orthorhombic Ca2Si (space group Pnma) by r²SCAN+rVV10, averaged at 300 K -> mean hole effective mass m_h* 0.54 mₑ
K2Zr(BO3)2 (space group R-3m) by a calculation of effective masses (r²SCAN on HSE06's structure, without spin-orbit coupling) -> mean hole effective mass m_h* 1.84 mₑ, conduction-band density of states effective mass 1.14 mₑ, minimum directional electron effective mass 0.97 mₑ, effective electron mass m_n* in the direction of largest mass 1.79 mₑ, interband spacing to the next-higher band at the electron band edge 0.80 eV, hole density-of-states effective mass 3.05 mₑ
BaSrMgTeO₆ (space group F4̄3m, #216) by r²SCAN, averaged at 300 K -> mean hole effective mass m_h* 2.034 mₑ
Sr₃MgGe₂O₈ (space group P2₁/c, #14) by r²SCAN, averaged at 300 K -> mean hole effective mass m_h* 5.68 mₑ
BiTaO4 (space group C2/c) by a calculation of effective masses (r²SCAN on HSE06's structure, without spin-orbit coupling) -> mean hole effective mass m_h* 0.83 mₑ, conduction-band density of states effective mass 2.703 mₑ, minimum directional electron effective mass 0.95 mₑ, effective electron mass m_n* in the direction of largest mass 2.397 mₑ, interband spacing to the next-higher band at the electron band edge 0.18 eV, hole density-of-states effective mass 1.488 mₑ
TlIn(BO₃)₂ (space group R3̄, #148) by a calculation of effective masses (r²SCAN on HSE06's structure, without spin-orbit coupling) -> mean hole effective mass m_h* 1.62 mₑ, conduction-band density of states effective mass 0.49 mₑ, minimum directional electron effective mass 0.40 mₑ, effective electron mass m_n* in the direction of largest mass 0.78 mₑ, interband spacing to the next-higher band at the electron band edge 3.98 eV, hole density-of-states effective mass 5.12 mₑ
Cd₂Ge₃O₈ (space group C2/m, #12) by r²SCAN, averaged at 300 K -> mean hole effective mass m_h* 2.21 mₑ
Ca3GeSe4 (space group R3m) by r²SCAN+rVV10, averaged at 300 K -> mean hole effective mass m_h* 0.23 mₑ